| crystal | symmetry | case | method | remark | result |
|---|---|---|---|---|---|
| RbTl2MgF5 | Immm | - | r2SCAN shifted to the HSE06 gap | - | photon energy at which the direct absorption coefficient reaches 1 μm⁻¹ 4.78 eV; theoretical excess of the optical onset over the energy gap 0.19 eV; photon energy at which the direct absorption coefficient reaches 10 μm⁻¹ 4.86 eV; 589 nm absorption coefficient due to k-conserving transitions 0.00 per μm; ideal solar cell efficiency for a 0.5 μm thick absorber with direct absorption only 0.0 % |
| Cu3Mn4VTe8 | P-42m | - | DFT-HSE06 | - | theoretical band gap Eg 0.7 eV |
| (211) Th2Ga surface | I4/mcm | Ga termination above Th | DFT-r2SCAN | - | outward relaxation of surface Ga atoms relative to the slab center -0.14 Å |
| ScVTe2O8 | P2_1/c | - | r2SCAN+rVV10 | - | electron affinity of the monolayer 4.02 eV; monolayer thickness excluding van der Waals radii 6.41 Å; centre-to-centre layer separation in the crystal 7.22 Å; d_min (interlayer, atom to atom) 2.66 Å |
| B2 PdCu | Pm-3m | under an applied pressure of 8 GPa | DFT-HSE06 | without LO-TO splitting | highest phonon wavenumber at q = 0 (without LO–TO splitting) 229 cm⁻¹ |
| Pb3TiO6 | Cmc2_1 | - | r2SCAN+SOC | The undoped crystal's own electrons and holes change the coefficient by 10 μV/K or more up to 10¹⁸ per cm³ at 900 K, and the second set's often at heavier doping and lower temperature too. Those values hang on the gap, and on giving electrons and holes the same relaxation time. r2SCAN usually makes a gap too narrow. HSE06 gives these bands a gap of 1.93 eV | intrinsic thermopower at 900 K -198 μV/K |
| CoIrSn4 | P4/mmm | - | DFT-r2SCAN | - | 5p-projected electron count per Sn site in the occupied bands 2.6; Sn 5p-band center vs. EF (occupied states) -3.78 eV |
| MgY3Ir3Zn2 | Amm2 | - | PET-MAD-S 1.6 (machine-learned potential) | - | ΔHf -0.8 eV per atom |
| Ga2CrSbO8 | Cmmm | - | r2SCAN+U | - | elastic constant C44 116 GPa; elastic constant C55 125 GPa; elastic constant C66 51.9 GPa |
| Fe2Ni2Ir | Cmcm | - | PET-OMat, harmonic, on a structure that the potential relaxed and DFT didn't | - | minimum optical mode frequency at Γ from a machine-learning force field (MLFF, imaginary modes negative) 73 cm⁻¹; ω_max(Γ) (MLIP, no LO-TO splitting) 277 cm⁻¹; phonon ω_min over cell-doubling q (ML potential, < 0 if imaginary) 42 cm⁻¹; frequency of the most unstable phonon mode with a machine-learned interatomic potential (negative, or 0 if all modes are stable) 0 cm⁻¹; maximum phonon frequency (machine-learning potential) 286 cm⁻¹; average phonon frequency from a machine-learning interatomic potential 179 cm⁻¹ |
| Sc4SbN2S | P-6m2 | - | DFT-r2SCAN | - | 2p-projected electron count per N site in the occupied bands 4.2; N 2p-band center vs. EF (occupied states) -4.33 eV; 3p-projected electron count per S site in the occupied bands 4.8; S 3p-band center vs. EF (occupied states) -4.82 eV |
| BiInS2 | R3m | - | r2SCAN shifted to the HSE06 gap+SOC | - | theoretical excess of the optical onset over the energy gap 0.01 eV; photon energy at which the direct absorption coefficient reaches 10 μm⁻¹ 1.33 eV; 589 nm absorption coefficient due to k-conserving transitions 46 per μm; ideal solar cell efficiency for a 0.5 μm thick absorber with direct absorption only 6.1 % |